Computed values

Task: estimate the a learned potential, on a structure that the potential relaxed and DFT didn't result for Nb4B2N3 in P-6m2.
Answer: volume of the MLFF-optimized structure without DFT optimization 10.20 Å³ per atom, ΔEf with both energy and relaxation from an ML potential instead of DFT -1.067 eV/atom and MLP-predicted formation energy with respect to competing phases for a structure relaxed by the MLP only, without DFT 71 meV atom⁻¹